DFT results

r2SCAN meta-GGA gives Rh₄CuAl₅ intermetallic in #123 a free-carrier plasma frequency of 4.41 eV, a root-mean-square Fermi velocity of 6.81 ×10⁵ m/s, a ρ0λ product of 19.2 ×10⁻¹⁶ Ω m², a lowest Drude plasma frequency of 4.32 eV, a maximum plasma frequency of 4.58 eV and a ρλ product along the best axis of 16.7 ×10⁻¹⁶ Ω m².

r2SCAN meta-GGA predicts that SrCaAu in Pnma has a free-carrier plasma frequency of 2.88 eV, a root-mean-square Fermi velocity of 3.71 ×10⁵ m/s, a ρ0λ product of 23.7 ×10⁻¹⁶ Ω m², a lowest Drude plasma frequency of 2.57 eV, a maximum plasma frequency of 3.31 eV and a ρλ product along the best axis of 19.0 ×10⁻¹⁶ Ω m².

r2SCAN meta-GGA predicts that Y₂HfZn₆ intermetallic in #191 has a free-carrier plasma frequency of 4.48 eV, a root-mean-square Fermi velocity of 5.41 ×10⁵ m/s, a ρ0λ product of 14.0 ×10⁻¹⁶ Ω m², a lowest Drude plasma frequency of 3.62 eV, a maximum plasma frequency of 5.83 eV and a ρλ product along the best axis of 8.05 ×10⁻¹⁶ Ω m².

r2SCAN meta-GGA predicts that Y₈AuGe₅ (yttrium gold germanide) in #82 has a free-carrier plasma frequency of 1.36 eV, a root-mean-square Fermi velocity of 1.80 ×10⁵ m/s, a ρ0λ product of 53.5 ×10⁻¹⁶ Ω m², a lowest Drude plasma frequency of 1.19 eV, a maximum plasma frequency of 1.43 eV and a ρλ product along the best axis of 45.5 ×10⁻¹⁶ Ω m².

r2SCAN meta-GGA predicts that δ-NbNi₃ has a free-carrier plasma frequency of 3.45 eV, a root-mean-square Fermi velocity of 2.93 ×10⁵ m/s, a ρ0λ product of 13.6 ×10⁻¹⁶ Ω m², a lowest Drude plasma frequency of 2.72 eV, a maximum plasma frequency of 3.84 eV and a ρλ product along the best axis of 10.5 ×10⁻¹⁶ Ω m².

r2SCAN meta-GGA gives Ca₂Cu intermetallic in #12 a free-carrier plasma frequency of 3.70 eV, a root-mean-square Fermi velocity of 4.58 ×10⁵ m/s, a ρ0λ product of 18.7 ×10⁻¹⁶ Ω m², a lowest Drude plasma frequency of 3.11 eV, a maximum plasma frequency of 4.53 eV and a ρλ product along the best axis of 13.5 ×10⁻¹⁶ Ω m².

r2SCAN meta-GGA gives MnCu₆Ge₂ (manganese copper germanide) in #12 a free-carrier plasma frequency of 4.24 eV, a root-mean-square Fermi velocity of 5.42 ×10⁵ m/s, a ρ0λ product of 16.1 ×10⁻¹⁶ Ω m², a lowest Drude plasma frequency of 3.77 eV, a maximum plasma frequency of 4.76 eV and a ρλ product along the best axis of 13.5 ×10⁻¹⁶ Ω m².

r2SCAN meta-GGA predicts that SrMgCuSn₂ intermetallic in #119 has a free-carrier plasma frequency of 4.22 eV, a root-mean-square Fermi velocity of 8.80 ×10⁵ m/s, a ρ0λ product of 24.6 ×10⁻¹⁶ Ω m², a lowest Drude plasma frequency of 3.39 eV, a maximum plasma frequency of 4.58 eV and a ρλ product along the best axis of 21.4 ×10⁻¹⁶ Ω m².

r2SCAN meta-GGA predicts that Dy₇Ir₂Te₂ (dysprosium iridium telluride) in #44 has a free-carrier plasma frequency of 1.38 eV, a root-mean-square Fermi velocity of 1.83 ×10⁵ m/s, a ρ0λ product of 52.9 ×10⁻¹⁶ Ω m², a lowest Drude plasma frequency of 0.86 eV, a maximum plasma frequency of 2.01 eV and a ρλ product along the best axis of 28.4 ×10⁻¹⁶ Ω m².

r2SCAN meta-GGA predicts that ScZrZn₂ intermetallic in #63 has a free-carrier plasma frequency of 2.75 eV, a root-mean-square Fermi velocity of 2.94 ×10⁵ m/s, a ρ0λ product of 21.6 ×10⁻¹⁶ Ω m², a lowest Drude plasma frequency of 2.51 eV, a maximum plasma frequency of 3.01 eV and a ρλ product along the best axis of 17.5 ×10⁻¹⁶ Ω m².

r2SCAN meta-GGA predicts that Ho₂AlSi₂ (holmium aluminum silicide) in #71 has a free-carrier plasma frequency of 4.09 eV, a root-mean-square Fermi velocity of 5.34 ×10⁵ m/s, a ρ0λ product of 17.4 ×10⁻¹⁶ Ω m², a lowest Drude plasma frequency of 3.20 eV, a maximum plasma frequency of 5.12 eV and a ρλ product along the best axis of 12.0 ×10⁻¹⁶ Ω m².

r2SCAN meta-GGA gives HfNiGa₂ intermetallic in #63 a free-carrier plasma frequency of 3.76 eV, a root-mean-square Fermi velocity of 4.17 ×10⁵ m/s, a ρ0λ product of 16.9 ×10⁻¹⁶ Ω m², a lowest Drude plasma frequency of 3.25 eV, a maximum plasma frequency of 4.25 eV and a ρλ product along the best axis of 13.0 ×10⁻¹⁶ Ω m².

r2SCAN meta-GGA predicts that Ca₂Ni₄InSb₃ (calcium nickel indium antimonide) in #115 has a free-carrier plasma frequency of 4.59 eV, a root-mean-square Fermi velocity of 5.42 ×10⁵ m/s, a ρ0λ product of 13.1 ×10⁻¹⁶ Ω m², a lowest Drude plasma frequency of 4.30 eV, a maximum plasma frequency of 4.72 eV and a ρλ product along the best axis of 11.9 ×10⁻¹⁶ Ω m².

r2SCAN meta-GGA predicts that IrPd₄Zn₅ intermetallic in #123 has a free-carrier plasma frequency of 5.66 eV, a root-mean-square Fermi velocity of 8.23 ×10⁵ m/s, a ρ0λ product of 13.2 ×10⁻¹⁶ Ω m², a lowest Drude plasma frequency of 4.63 eV, a maximum plasma frequency of 6.11 eV and a ρλ product along the best axis of 11.0 ×10⁻¹⁶ Ω m².

r2SCAN meta-GGA predicts that YPdSb in P63mc has a free-carrier plasma frequency of 1.11 eV, a root-mean-square Fermi velocity of 3.53 ×10⁵ m/s, a ρ0λ product of 193 ×10⁻¹⁶ Ω m², a lowest Drude plasma frequency of 0.86 eV, a maximum plasma frequency of 1.22 eV and a ρλ product along the best axis of 186 ×10⁻¹⁶ Ω m².

r2SCAN meta-GGA gives Hf₃Ti₂Al₃ intermetallic in #193 a free-carrier plasma frequency of 2.14 eV, a root-mean-square Fermi velocity of 1.94 ×10⁵ m/s, a ρ0λ product of 21.9 ×10⁻¹⁶ Ω m², a lowest Drude plasma frequency of 2.04 eV, a maximum plasma frequency of 2.31 eV and a ρλ product along the best axis of 18.2 ×10⁻¹⁶ Ω m².